Simulation summary

Mg4CdS4Te in I4/m
functional: SG4
unit cell volume (20 atoms): 388.6 Å³
volume per atom: 19.43 Å³

Hf3Zr3OsBi2 intermetallic in No. 189
functional: DFT-r2SCAN
volume of the conventional unit cell: 201.1 Å³
number of formula units Z: 1

chalcopyrite copper aluminum selenide in No. 122
functional: r2SCAN+D3(BJ)-ATM
unit cell volume: 341.7 Å³
number of formula units Z: 4

ZnNi2In intermetallic in No. 194
functional: DFT-PBEsol
unit cell volume: 111.2 Å³
number of formula units Z: 2

Cs2SeI4 in I4/mmm
functional: DFT-r2SCAN
unit-cell volume (Z = 2): 739.8 Å³
volume per atom: 52.84 Å³

Ca4ZnGa3 intermetallic in No. 25
functional: DFT-r2SCAN
volume of the conventional unit cell (Z = 1): 206.2 Å³
volume per atom: 25.78 Å³

Ni3B in Pnma
functional: PBE+D3
volume of the unit cell (Z = 4): 146.6 Å³
volume per atom: 9.160 Å³

ScRh2Zn intermetallic in No. 123
functional: DFT-r2SCAN
unit cell volume: 58.76 Å³
number of atoms in the cell: 4